{"compound": "NiAuTe", "space_group": "P4/nmm", "method": "DFT-PBEsol", "remark": "without LO-TO splitting", "highest optical phonon frequency at Γ [cm-1]": 178}
{"compound": "La3Mg7Zn4", "space_group": "C2/m", "method": "DFT-r2SCAN", "single-crystal elastic constant C46 [GPa]": -1.0}
{"compound": "Ca5SSe4", "space_group": "Immm", "method": "PET-OMat-S (machine-learned potential)", "remark": "without LO-TO splitting", "highest optical phonon frequency at Γ [cm-1]": 257}
{"compound": "BaSb2Al2O7", "space_group": "R32", "system": "-1.2% [11-20] uniaxial strain", "method": "PET-OMat-S (machine-learned potential)", "volume per atom [Å³ per atom]": 17.8}
{"compound": "RbCeHgSe3", "space_group": "Cmcm", "method": "r2SCAN+rVV10", "m_h* (∥ a) [m0]": 38}
{"compound": "C10H10Cl2HgN6O2", "space_group": "P-1", "method": "r2SCAN+rVV10", "ΔH_f [eV atom⁻¹]": -0.24}
{"compound": "C4O2SCl4", "space_group": "C2/c", "method": "DFT-HSE06", "calculated VBM–CBM gap [eV]": 3.04}
{"compound": "AgCd2AlS4", "space_group": "Ama2", "method": "DFT-PBEsol", "volume per atom [Å³ per atom]": 22.8}
{"compound": "FeC6O2N6H8", "space_group": "C2/m", "method": "r2SCAN+rVV10", "volume per atom [Å³ per atom]": 10.5}
{"compound": "InGa5Te4S2", "space_group": "Cm", "system": "2D sheet, thickness of 3 layers", "method": "MACE-MPA-0+D3(BJ) (machine-learned potential)", "energy of cleavage [J/m2]": 0.27}
{"compound": "BiCuMo2O8", "space_group": "P1", "method": "DFT-r2SCAN", "single-crystal elastic constant C11 [GPa]": 153, "single-crystal elastic constant C12 [GPa]": 79.8, "single-crystal elastic constant C13 [GPa]": 48.5, "single-crystal elastic constant C22 [GPa]": 196, "single-crystal elastic constant C23 [GPa]": 74.9, "single-crystal elastic constant C33 [GPa]": 104}
{"compound": "AgZr2TeO8", "space_group": "C2/m", "method": "DFT-r2SCAN", "average Bader charge of Ag [e]": 1.10, "average Bader charge of Zr [e]": 2.71, "average Bader charge of Te [e]": 3.52, "average Bader charge of O [e]": -1.25}